Simulation summary

r²SCAN run on orthorhombic Zr₁₁Co₄Al₉ (No. 65) finished: unit cell volume = 864.5 Å³, number of formula units Z = 2
SevenNet-0+D3(BJ) (machine-learned potential) run on monoclinic MoSe₂ (No. 11) (remark: doubtful) finished: unit cell volume = 241.1 Å³, number of formula units Z = 4, volume per atom = 20.09 Å³
GGA-PBEsol run on K3ScH5F (P1) finished: conventional cell volume = 175.5 Å³, number of atoms in the cell = 10
r²SCAN run on hexagonal Hf₃IrAl₃Si₂ (No. 189) finished: cell volume V = 148.2 Å³, number of atoms in the cell = 9, volume per atom = 16.47 Å³
r²SCAN run on monoclinic SbPO₄ (No. 11) finished: unit cell volume = 167.8 Å³, number of formula units Z = 2, volume per atom = 13.98 Å³
PET-OMAD-S (machine-learned potential) run on monoclinic Cr₃WB₄ (No. 7) finished: unit-cell volume (Z = 2) = 140.1 Å³, volume per atom = 8.754 Å³
PBE+D3(BJ) run on trigonal BiVC₂ (No. 156) finished: cell volume = 122.6 Å³, number of atoms in the cell = 8
r2SCANh run on triclinic Ag₁₅Al₁₆RhSe₂₄S₈ (No. 1) finished: conventional cell volume (64 atoms) = 1504 Å³
HSE06 run on Pb3MgZnTe5 (R3m) finished: volume of the conventional unit cell (hexagonal axes) = 916.5 Å³, number of formula units Z = 3
LDA run on cubic ZnLa (No. 221) finished: unit cell volume = 48.63 Å³, number of formula units Z = 1, volume per atom = 24.31 Å³
r2SCAN+U run on monoclinic AgNiTc₂O₈ (No. 12) finished: cell volume = 347.0 Å³, number of atoms in the cell = 24, volume per atom = 14.46 Å³
r2SCAN+rVV10 run on monoclinic Co₂IrBi (No. 12) finished: conventional cell volume (96 atoms) = 1674 Å³, volume per atom = 17.44 Å³